crystal	space group	system	theory	remark	result
wurtzite aluminum nitride	-	substitutional Gd impurity at the Al site	r2SCAN with HSE06 band edges	4f levels left out	transition level ε(0/+) measured from the VBM 0.56 eV; transition level ε(0/+) measured down from the CBM 5.03 eV
cubic yttrium oxide	Ia-3	substitutional Ca impurity at the Y site next to a missing Y atom	HSE	the host may rearrange around Ca_Y–v_Y(0); the host may rearrange around Ca_Y–v_Y(-1)	transition level ε(−/0) measured from the VBM 1.13 eV; transition level ε(−/0) measured down from the CBM 4.53 eV
scandium iodide	R-3	Li interstitial	DD-RSH-CAM	further charges may be stable	transition level ε(0/+) measured from the VBM 3.22 eV; transition level ε(0/+) measured down from the CBM 0.76 eV
SrCuSF	P4/nmm	missing S atom	HSE	-	transition level ε(+/2+) measured from the VBM 0.57 eV; transition level ε(+/2+) measured down from the CBM 2.30 eV; transition level ε(0/+) measured from the VBM 0.57 eV; transition level ε(0/+) measured down from the CBM 2.30 eV; transition level ε(−/0) measured from the VBM 2.81 eV; transition level ε(−/0) measured down from the CBM 0.06 eV
Zn5Te4S	Imm2	interstitial S	HSE	further charges may be stable	transition level ε(2−/0) measured from the VBM 1.82 eV; transition level ε(2−/0) measured down from the CBM 0.15 eV
Cd4SeS3	Pmn21	missing Cd atom, Wyckoff position 2a (0, 0.16, 0)	HSE	further charges may be stable	transition level ε(0/2+) measured from the VBM 0.77 eV; transition level ε(0/2+) measured down from the CBM 1.27 eV; transition level ε(2−/0) measured from the VBM 0.93 eV; transition level ε(2−/0) measured down from the CBM 1.11 eV
fischesserite Ag3AuSe2	-	H interstitial	r2SCAN with HSE06 band edges	-	transition level ε(0/+) measured from the VBM 0.88 eV; transition level ε(0/+) measured down from the CBM 0.01 eV
BaThBr6	Pmma	substitutional Y impurity at the Th site	DD-RSH-CAM	further charges may be stable	transition level ε(−/0) measured from the VBM 1.01 eV; transition level ε(−/0) measured down from the CBM 4.06 eV
3R-MoSeS	R3m	F on Se's site	r2SCAN+rVV10 with HSE06 band edges	-	transition level ε(0/+) measured from the VBM 0.66 eV; transition level ε(0/+) measured down from the CBM 0.72 eV; transition level ε(−/0) measured from the VBM 1.17 eV; transition level ε(−/0) measured down from the CBM 0.21 eV
potassium gallium hydride	Pnma	substitutional Sr impurity at the K site	HSE	-	transition level ε(−/+) measured from the VBM 4.98 eV; transition level ε(−/+) measured down from the CBM 1.26 eV; transition level ε(3−/−) measured from the VBM 6.01 eV; transition level ε(3−/−) measured down from the CBM 0.23 eV
ScAlCO	P63mc	substitutional Si impurity at the Al site	HSE	-	transition level ε(0/+) measured from the VBM 2.15 eV; transition level ε(0/+) measured down from the CBM 0.02 eV
Zn2Si2AsP3	C2	substitutional Li impurity at the Zn site	HSE	-	transition level ε(−/0) measured from the VBM 0.04 eV; transition level ε(−/0) measured down from the CBM 1.86 eV
CuPt-ordered In2AsP	R3m	missing In atom, Wyckoff position 3a (0, 0, 0)	r2SCAN+rVV10 with HSE06 band edges	further charges may be stable	transition level ε(3−/+) measured from the VBM 0.74 eV; transition level ε(3−/+) measured down from the CBM 0.08 eV
CdBeSe2	Pna21	missing Cd atom	r2SCAN with HSE06 band edges	-	transition level ε(2−/−) measured from the VBM 1.14 eV; transition level ε(2−/−) measured down from the CBM 1.68 eV
La3ZnAlS7	P63	N on S's site, site 2b at 1/3 2/3 0.78	r2SCAN with HSE06 band edges	-	transition level ε(0/3+) measured from the VBM 0.35 eV; transition level ε(0/3+) measured down from the CBM 2.96 eV; transition level ε(−/0) measured from the VBM 0.49 eV; transition level ε(−/0) measured down from the CBM 2.82 eV
LaTmO3	Pnma	interstitial La	HSE	further charges may be stable; 4f levels left out	transition level ε(+/3+) measured from the VBM 4.41 eV; transition level ε(+/3+) measured down from the CBM 2.04 eV; transition level ε(0/+) measured from the VBM 4.47 eV; transition level ε(0/+) measured down from the CBM 1.98 eV; transition level ε(−/0) measured from the VBM 4.70 eV; transition level ε(−/0) measured down from the CBM 1.75 eV
Ba2MgBi2	Cmc21	substitutional C impurity at the Bi site, Wyckoff position 4a (0, 0.17, 0.73)	r2SCAN+rVV10 with HSE06 band edges	-	transition level ε(−/0) measured from the VBM 0.47 eV; transition level ε(−/0) measured down from the CBM 0.48 eV
amorphous Ta2O5	-	substitutional Pt impurity at the Ta site, mean of the individual site values	r²SCAN	the same calculation in HSE06 failed its lab check; a learned potential made the glass	transition level ε(−/0) measured from the VBM 0.95 eV; transition level ε(2−/−) measured from the VBM 2.30 eV; transition level ε(3−/2−) measured from the VBM 2.12 eV; transition level ε(4−/3−) measured from the VBM 3.43 eV; transition level ε(3−/−) measured from the VBM 2.21 eV
BaGeSiS4	P21/m	missing S atom, Wyckoff position 4f (0.29, 0.5, 0.59)	HSE	further charges may be stable	transition level ε(0/2+) measured from the VBM 1.38 eV; transition level ε(0/2+) measured down from the CBM 2.02 eV; transition level ε(−/0) measured from the VBM 2.87 eV; transition level ε(−/0) measured down from the CBM 0.53 eV; transition level ε(2−/−) measured from the VBM 3.22 eV; transition level ε(2−/−) measured down from the CBM 0.18 eV
BaAgScS3	Pnma	missing S atom, 4c lattice site at (0.11, 0.25, 0.86) in reduced coordinates	HSE	further charges may be stable	transition level ε(0/2+) measured from the VBM 0.53 eV; transition level ε(0/2+) measured down from the CBM 1.35 eV
Ba2LaTaO6	P21/c	substitutional K impurity at the Ba site	r2SCAN with HSE06 band edges	-	transition level ε(0/+) measured from the VBM 0.80 eV; transition level ε(0/+) measured down from the CBM 4.30 eV; transition level ε(−/0) measured from the VBM 0.90 eV; transition level ε(−/0) measured down from the CBM 4.19 eV
BaGa2As2	P21/c	H interstitial	r2SCAN+rVV10 with HSE06 band edges	-	transition level ε(−/+) measured from the VBM 0.84 eV; transition level ε(−/+) measured down from the CBM 0.89 eV
ThOSe	P4/nmm	Se on O's site	r2SCAN with HSE06 band edges	-	transition level ε(0/+) measured from the VBM 0.03 eV; transition level ε(0/+) measured down from the CBM 1.58 eV
Ca2TiSnSi2O10	P-1	substitutional Al impurity at the Ti site	HSE	-	transition level ε(0/+) measured from the VBM 1.04 eV; transition level ε(0/+) measured down from the CBM 4.01 eV; transition level ε(−/0) measured from the VBM 1.33 eV; transition level ε(−/0) measured down from the CBM 3.72 eV
Ba2Bi2O5	P21/c	substitutional Ni impurity at the Bi site	r2SCAN with HSE06 band edges	-	transition level ε(+/3+) measured from the VBM 0.39 eV; transition level ε(+/3+) measured down from the CBM 2.54 eV; transition level ε(0/+) measured from the VBM 0.75 eV; transition level ε(0/+) measured down from the CBM 2.19 eV; transition level ε(−/0) measured from the VBM 1.35 eV; transition level ε(−/0) measured down from the CBM 1.59 eV
Cs2Ni3S4	P63/mmc	P on S's site, site 4e at 0 0 0.15	r2SCAN+rVV10 with HSE06 band edges	-	transition level ε(0/+) measured from the VBM 0.60 eV; transition level ε(0/+) measured down from the CBM 1.78 eV; transition level ε(−/0) measured from the VBM 1.38 eV; transition level ε(−/0) measured down from the CBM 1.00 eV
LiC2O2	C2/m	substitutional N impurity at the O site, Wyckoff site 4h, x = 0, y = 0.26, z = 0.5	r2SCAN with HSE06 band edges	-	transition level ε(−/0) measured from the VBM 2.65 eV; transition level ε(−/0) measured down from the CBM 1.05 eV
ferroelectric lithium tantalate	R3c	missing O atom	DD-RSH-CAM	further charges may be stable	transition level ε(+/2+) measured from the VBM 5.15 eV; transition level ε(+/2+) measured down from the CBM 1.53 eV; transition level ε(0/+) measured from the VBM 5.41 eV; transition level ε(0/+) measured down from the CBM 1.27 eV
Sr2InTaO6	P21/c	substitutional Ni impurity at the Ta site	r2SCAN with HSE06 band edges	-	transition level ε(+/2+) measured from the VBM 0.81 eV; transition level ε(+/2+) measured down from the CBM 5.04 eV; transition level ε(−/0) measured from the VBM 1.24 eV; transition level ε(−/0) measured down from the CBM 4.61 eV; transition level ε(2−/−) measured from the VBM 2.79 eV; transition level ε(2−/−) measured down from the CBM 3.06 eV
Cs3IO5	Cmcm	substitutional F impurity at the O site, 8g site at (0.19, 0.75, 0.25)	r2SCAN with HSE06 band edges	-	transition level ε(0/+) measured from the VBM 1.66 eV; transition level ε(0/+) measured down from the CBM 2.32 eV; transition level ε(−/0) measured from the VBM 2.41 eV; transition level ε(−/0) measured down from the CBM 1.56 eV
Y4C7	P21/c	substitutional B impurity at the C site, Wyckoff position 2a (0, 0, 0)	r2SCAN with HSE06 band edges	-	transition level ε(2+/3+) measured from the VBM 0.28 eV; transition level ε(2+/3+) measured down from the CBM 0.02 eV; transition level ε(+/2+) measured from the VBM 0.29 eV; transition level ε(+/2+) measured down from the CBM 0.01 eV; transition level ε(0/+) measured from the VBM 0.30 eV; transition level ε(0/+) measured down from the CBM 0.00 eV
Cd4OS3	Pmn21	substitutional vanadium impurity at the Cd site, Wyckoff position 2a (0, 0.82, 0.45)	r2SCAN with HSE06 band edges	further charges may be stable	transition level ε(2+/3+) measured from the VBM 0.30 eV; transition level ε(2+/3+) measured down from the CBM 1.46 eV; transition level ε(+/2+) measured from the VBM 0.72 eV; transition level ε(+/2+) measured down from the CBM 1.05 eV